formula, space group, system, theory, remark, result
Sr2IrH5, I4mm, +2.4% uniaxial strain along [001], r2SCAN, -, frequency of the lowest Γ-point optical mode (negative values denote imaginary frequencies) 112.2 cm-1
NaLiH₄O₂BrI, Pm, -, r2SCAN+D3(BJ)-ATM, doubtful, directionally averaged hole effective mass (harmonic mean) 0.952 m_0